When Cs₂Ag₃TeBr₃ [Pmm2] is calculated with r²SCAN+rVV10, the total spin moment is 0.00 μB per formula unit. When Y₃NiPd [Pnnm] is calculated with r2SCAN (remark: the magnetic order is undecided), the total spin moment is 0.29 μB per formula unit. When BaGdSb [I4/mmm] is calculated with r²SCAN+rVV10, the total spin moment is 8.29 μB per formula unit. When HfGeSi [Cmcm] is calculated with r2SCAN, the total spin moment is 0.00 μB per formula unit. We ran r²SCANh on Ba₃N₂(CN₂)₂ [C2/m] and found that its total spin moment is 0.00 μB per formula unit. We ran r²SCAN+U on 6H-Ba₃Fe₂TeO₉ and found that its total spin moment is 0.00 μB per formula unit. When Sr₃CaMn₂FeO₁₀ [I4mm] is calculated with r2SCAN (remark: the magnetic order is undecided), the total spin moment is 2.43 μB per formula unit. We ran r²SCAN+rVV10 on SiBO₃F [P2₁] and found that its total spin moment is 0.00 μB per formula unit. We ran PBE+U on CaEu₂Ga₃Si₃ [P6₃/mmc] (remark: another spin order may be lower) and found that its total spin moment is 14.26 μB per formula unit. When BiNb₈Mo₇O₃₂ [Fmmm] is calculated with r²SCAN+U, the total spin moment is 3.00 μB per formula unit. We ran r²SCAN+rVV10 on CrSiTe₃ [R3̄] and found that its total spin moment is 3.0 μB per formula unit. When HgMn₆Se₇ [I4̄m2] is calculated with MS1 (remark: another spin order may be lower), the total spin moment is 30.01 μB per formula unit. When CuFeSe₂ [P4̄m2] is calculated with LDA+SOC (remark: not the ground state), the total spin moment is 3.12 μB per formula unit. We ran rVV10 on C₄H₁₂CuN₂O₄ [P2₁/c] and found that its total spin moment is 1.00 μB per formula unit. When Pd₅Ni₇ [C2/m] is calculated with r2SCAN, the total spin moment is 7.47 μB per formula unit. We ran HSEsol on NiIr7N16 [P1] and found that its total spin moment is 0.00 μB per formula unit. We ran r2SCAN on Fe₆BP [P2₁/m] and found that its total spin moment is 14.31 μB per formula unit. We ran rev-vdW-DF2+SOC on Mn₂FeGe [F4̄3m] (remark: doubtful; other calculations of this phase find no net moment) and found that its total spin moment is 2.04 μB per formula unit. We ran PBEsol on Ni₄B₃ [Pnma] and found that its total spin moment is 0.00 μB per formula unit. We ran r2SCAN on TaRe6B3 [P63mc] and found that its total spin moment is 0.00 μB per formula unit. When Y8Rh3Pd21 [P-6m2] is calculated with r2SCAN, the total spin moment is 0.00 μB per formula unit. We ran HSE06 on Ba2RuNbO6 [P4/mmm] (remark: another spin order may be lower) and found that its total spin moment is 1.12 μB per formula unit. We ran r2SCAN on Li₂PbZnO₄ [I4̄] and found that its total spin moment is 0.00 μB per formula unit. When Co₃Ru₂ [P4/mmm] is calculated with BEEF-vdW (remark: another spin order may be lower), the total spin moment is 4.04 μB per formula unit. When Ca₂CoCuO₄ [Cmmm] is calculated with BEEF-vdW (remark: another spin order may be lower), the total spin moment is 2.11 μB per formula unit. We ran PBE on Cr₂O₃ [R3̄c] (remark: not the ground state) and found that its total spin moment is 6.0 μB per formula unit. When Cu₁₃O₇ [P2/c] is calculated with r²SCAN+U+rVV10 (remark: the magnetic order is undecided), the total spin moment is 1.0 μB per formula unit. When Rb2TlScF6 [Fm-3m] is calculated with r²SCAN0, the total spin moment is 0.00 μB per formula unit. When Tl₂MgSnS₄ [I4̄2m] is calculated with r²SCAN+rVV10, the total spin moment is 0.00 μB per formula unit. When Sr3Lu2Fe2Nb2As2N6S [Immm] is calculated with r2SCAN, the total spin moment is 0.00 μB per formula unit. When HgFe [P4/mmm] is calculated with LDA+SOC (remark: not the ground state), the total spin moment is 0.00 μB per formula unit. We ran rev-vdW-DF2 on Rb₂AuCl₆ [Cmmm] and found that its total spin moment is 0.00 μB per formula unit.